DFT results

With r2SCAN, we obtain for Al9Co4Zr11 (Cmmm, #65) an average local spin moment of cobalt inside atom-centered spheres of 0.97 Bohr magnetons.